Computed values

NbAs in Pmmn | r2SCAN | unit cell volume: 349.0 Å³ | number of formula units Z: 10
TiPt3Al in C2/c | r2SCAN | unit cell volume (20 atoms): 299.6 Å³ | volume per atom: 14.98 Å³
Cs2Ba2Mg3(CO3)6 in R-3 | HSE06+D3 | unit cell volume (hexagonal axes): 1236 Å³ | number of atoms in the cell: 93
Ba2Sr2AsSbI2 in P2/m | r2SCAN | unit cell volume (8 atoms): 333.7 Å³
rock-salt ScN in Fm-3m | RPBE | unit cell volume: 93.92 Å³ | number of formula units Z: 4
Lu2Os3Al in P6_3/mmc | r2SCAN | unit cell volume: 208.4 Å³ | number of atoms in the cell: 12
Li2LuBiTe4 in P2/m | PBEsol | unit cell volume: 221.2 Å³ | number of formula units Z: 1 | volume per atom: 27.65 Å³
TaTi4W5 in P4/mmm | r2SCAN | unit cell volume: 160.7 Å³ | number of atoms in the cell: 10
AuCuBi2O2Se2 in P-4m2 | r2SCAN | unit cell volume: 145.9 Å³ | number of atoms in the cell: 8 | volume per atom: 18.24 Å³
Sr24B7N23 in P4mm | r2SCAN | unit cell volume: 982.8 Å³ | number of formula units Z: 1
Ga2Te3 in Cc | HSE06 | unit cell volume: 643.2 Å³ | number of atoms in the cell: 20
Ba2SrWO6 in C2/m | r2SCAN | unit cell volume: 316.8 Å³ | number of atoms in the cell: 20 | volume per atom: 15.84 Å³